According to r2SCAN, tetragonal HgInBSe4 in I-4, tetragonal has a unit cell volume of 362.0 Å³ and a number of formula units Z of 2.
According to r2SCAN, tetragonal LiInSe2 in P-4m2, tetragonal has a unit cell volume of 104.5 Å³, a number of atoms in the cell of 4 and a volume per atom of 26.12 Å³.
According to PET-OMAD-S+D3(BJ) (machine-learned potential), cubic LiTiRhSi in F-43m, cubic has a unit cell volume (Z = 4) of 199.4 Å³.
According to PET-OMat-S (machine-learned potential), monoclinic Na2Hf2O5 in C2/m, monoclinic has a unit cell volume (18 atoms) of 306.3 Å³ and a volume per atom of 17.02 Å³.
At the PBEsol level, Al5BSb6 in P3m1 shows a unit cell volume (Z = 1) of 329.3 Å³.
At the r2SCAN level, CuGaHfTiO6 in R3 shows a unit cell volume (hexagonal axes, 30 atoms) of 320.1 Å³.
According to PBEsol, cubic RaTe in Fm-3m, cubic has a unit cell volume of 364.4 Å³ and a number of formula units Z of 4.
According to r²SCAN+D3(BJ), Tl in Im-3m has a unit cell volume of 58.15 Å³ and a number of atoms in the cell of 2.
According to r2SCAN, hexagonal SrCaGa2Sn2 in P63/mmc, hexagonal has a unit cell volume of 325.8 Å³ and a number of atoms in the cell of 12.
At the PBEsol level, rhombohedral Ca3Zn2O5 in R-3m, rhombohedral shows a unit cell volume (hexagonal axes, Z = 3) of 354.4 Å³ and a volume per atom of 11.81 Å³.
At the PBEsol level, CdZn3Te4 in P-43m shows a unit cell volume of 235.2 Å³ and a number of atoms in the cell of 8.
At the r2SCAN level, rhombohedral Sc3SbSe2 in R-3m, rhombohedral shows a unit cell volume (hexagonal axes, Z = 3) of 403.0 Å³.
According to r2SCAN, Y2Mn3RuSi4 in P-4m2 has a unit cell volume (10 atoms) of 165.6 Å³.
At the r2SCAN level, orthorhombic YCoGa4 in Cmcm, orthorhombic shows a unit cell volume (24 atoms) of 401.5 Å³ and a volume per atom of 16.73 Å³.
At the PBEsol level, tetragonal EuAgSeF in P4/nmm, tetragonal shows a unit cell volume of 150.3 Å³ and a number of atoms in the cell of 8.
According to HSE06, monoclinic AlTaO4 in C2/m, monoclinic has a unit cell volume (24 atoms) of 281.3 Å³.
According to r2SCAN, hexagonal Zn5Ga in P-62m, hexagonal has a unit cell volume of 92.16 Å³ and a number of atoms in the cell of 6.
According to PET-MAD-S 1.6 (machine-learned potential), monoclinic AgIn in P21/m, monoclinic has a unit cell volume of 83.02 Å³ and a number of atoms in the cell of 4.
At the BEEF-vdW level, orthorhombic HfTa3Si2 in Fmm2, orthorhombic shows a unit cell volume (Z = 4) of 401.6 Å³ and a volume per atom of 16.73 Å³.
According to revPBE+D3, orthorhombic RbTiO(PO4) in Pna21, orthorhombic has a unit cell volume (64 atoms) of 905.0 Å³.
At the r2SCAN level, trigonal In2GaAsSb2 in P3m1, trigonal shows a unit cell volume of 185.3 Å³ and a number of atoms in the cell of 6.
According to r²SCAN+U, hexagonal La4Cu3MoO12 in P63/mmc, hexagonal has a unit cell volume of 599.6 Å³, a number of atoms in the cell of 40 and a volume per atom of 14.99 Å³.
At the r2SCAN level, cubic Sc2PdAg in Fm-3m, cubic shows a unit cell volume of 301.5 Å³ and a number of atoms in the cell of 16.
According to r2SCAN, tetragonal KBa4F10 in I4/m, tetragonal has a unit cell volume of 594.6 Å³, a number of formula units Z of 2 and a volume per atom of 19.82 Å³.
At the PBE+U level, tetragonal EuCu5Ni4Sn4 in I4/mcm, tetragonal shows a unit cell volume (Z = 4) of 915.6 Å³ and a volume per atom of 16.35 Å³.
At the r2SCAN level, L12 ScGa3 shows a unit cell volume (Z = 1) of 67.56 Å³.
At the r2SCAN level, tetragonal CaPrMg4 in P4/nmm, tetragonal shows a unit cell volume (12 atoms) of 329.2 Å³.
According to PBE, trigonal Al5GaP6 in P31m, trigonal has a unit cell volume of 250.6 Å³ and a number of atoms in the cell of 12.
According to r²SCAN+rVV10, cubic LiPdGa2 in Fm-3m, cubic has a unit cell volume of 225.1 Å³, a number of formula units Z of 4 and a volume per atom of 14.07 Å³.
At the vdW-DF-cx level, rhombohedral Ga2Se2S in R3m, rhombohedral shows a unit cell volume (hexagonal axes) of 338.4 Å³, a number of atoms in the cell of 15 and a volume per atom of 22.56 Å³.
At the vdW-DF level, tetragonal TaPt6Sn in P4/mmm, tetragonal shows a unit cell volume of 138.0 Å³, a number of atoms in the cell of 8 and a volume per atom of 17.24 Å³.
According to HSE06, trigonal SrMgCu2Zn2 in P-3m1, trigonal has a unit cell volume of 121.5 Å³ and a number of atoms in the cell of 6.